* YMg$_3$Ni$_2$ (space group C2/m): DFT-r2SCAN unscreened plasma energy of free electrons 3.35 eV, least unscreened plasma energy over polarisations 2.97 eV, lowest plasmon 11.42 eV, plasmonic quality −ε1/ε2 at 633 nm 0.44, sunlight absorbed by an opaque piece 34 %, daylight through a 10 nm film 30 %
* LaMg2PtGe (space group I4mm): DFT-r2SCAN unscreened plasma energy of free electrons 4.38 eV, least unscreened plasma energy over polarisations 4.22 eV, lowest plasmon 12.34 eV, plasmonic quality −ε1/ε2 at 633 nm 0.25, sunlight absorbed by an opaque piece 44 %, daylight through a 10 nm film 26 %
* LaScPt$_2$Al (space group I$\bar{4}$m2): DFT-r2SCAN unscreened plasma energy of free electrons 3.65 eV, least unscreened plasma energy over polarisations 2.47 eV, lowest plasmon 13.15 eV, plasmonic quality −ε1/ε2 at 633 nm 0.18, sunlight absorbed by an opaque piece 43 %, daylight through a 10 nm film 36 %
* Nb$_4$RhPt$_3$ (space group C2/m): DFT-r2SCAN unscreened plasma energy of free electrons 6.55 eV, least unscreened plasma energy over polarisations 6.07 eV, lowest plasmon 13.35 eV, plasmonic quality −ε1/ε2 at 633 nm 0.18, sunlight absorbed by an opaque piece 35 %, daylight through a 10 nm film 14 %
* Rh$_2$AuAl$_3$ (space group P4/mmm): DFT-r2SCAN unscreened plasma energy of free electrons 5.67 eV, least unscreened plasma energy over polarisations 5.52 eV, lowest plasmon 19.08 eV, plasmonic quality −ε1/ε2 at 633 nm 0.86, sunlight absorbed by an opaque piece 36 %, daylight through a 10 nm film 39 %
* Pd5SnP (space group P4/mmm): DFT-r2SCAN unscreened plasma energy of free electrons 4.59 eV, least unscreened plasma energy over polarisations 4.46 eV, lowest plasmon 16.44 eV, plasmonic quality −ε1/ε2 at 633 nm 0.12, sunlight absorbed by an opaque piece 40 %, daylight through a 10 nm film 22 %
* RuRhPt (space group Pmmn): DFT-r2SCAN unscreened plasma energy of free electrons 6.37 eV, least unscreened plasma energy over polarisations 5.66 eV, plasmonic quality −ε1/ε2 at 633 nm 0.90, sunlight absorbed by an opaque piece 19 %, daylight through a 10 nm film 9 %, width of hyperbolic range 0.00 eV
* Ca$_2$Pt$_4$Al$_3$ (space group Cmce): DFT-r2SCAN unscreened plasma energy of free electrons 3.73 eV, least unscreened plasma energy over polarisations 3.58 eV, lowest plasmon 13.59 eV, plasmonic quality −ε1/ε2 at 633 nm 0.56, sunlight absorbed by an opaque piece 36 %, daylight through a 10 nm film 33 %
* Ni2DyP2 (space group I4/mmm): DFT-r2SCAN unscreened plasma energy of free electrons 4.33 eV, least unscreened plasma energy over polarisations 4.10 eV, lowest plasmon 18.76 eV, sunlight absorbed by an opaque piece 48 %, daylight through a 10 nm film 33 %, width of hyperbolic range 0.00 eV
* Sc$_3$Cu$_4$Ge$_4$ (space group Immm): DFT-r2SCAN unscreened plasma energy of free electrons 3.13 eV, least unscreened plasma energy over polarisations 2.37 eV, lowest plasmon 16.28 eV, sunlight absorbed by an opaque piece 49 %, daylight through a 10 nm film 21 %, width of hyperbolic range 0.00 eV
* Sc5MgRu4 (space group P4/mmm): DFT-r2SCAN unscreened plasma energy of free electrons 5.21 eV, lowest plasmon 11.38 eV, sunlight absorbed by an opaque piece 42 %, daylight through a 10 nm film 30 %, width of hyperbolic range 0.00 eV, mean interband ε2 from 800 to 2500 nm 20
* Ca2Rh5Ga2Sb (space group P4/mbm): DFT-r2SCAN unscreened plasma energy of free electrons 3.55 eV, least unscreened plasma energy over polarisations 2.49 eV, lowest plasmon 12.74 eV, plasmonic quality −ε1/ε2 at 633 nm 0.25, sunlight absorbed by an opaque piece 45 %, daylight through a 10 nm film 31 %
* Ta$_4$GaC$_2$As (space group P$\bar{6}$m2): DFT-r2SCAN unscreened plasma energy of free electrons 4.63 eV, least unscreened plasma energy over polarisations 2.50 eV, lowest plasmon 21.86 eV, sunlight absorbed by an opaque piece 44 %, daylight through a 10 nm film 25 %, width of hyperbolic range 0.10 eV
* La6Cu5Au (space group Immm): DFT-r2SCAN unscreened plasma energy of free electrons 4.65 eV, least unscreened plasma energy over polarisations 4.50 eV, lowest plasmon 10.83 eV, plasmonic quality −ε1/ε2 at 633 nm 0.09, sunlight absorbed by an opaque piece 41 %, daylight through a 10 nm film 28 %
* GdNi$_7$O$_{12}$ (space group Im$\bar{3}$): r2SCAN+U unscreened plasma energy of free electrons 2.60 eV, sunlight absorbed by an opaque piece 63 %, daylight through a 10 nm film 58 %, mean interband ε2 from 800 to 2500 nm 12
* Y$_5$PtAu$_4$ (space group P4/mmm): DFT-r2SCAN unscreened plasma energy of free electrons 5.18 eV, least unscreened plasma energy over polarisations 4.64 eV, lowest plasmon 11.32 eV, plasmonic quality −ε1/ε2 at 633 nm 0.71, sunlight absorbed by an opaque piece 37 %, daylight through a 10 nm film 56 %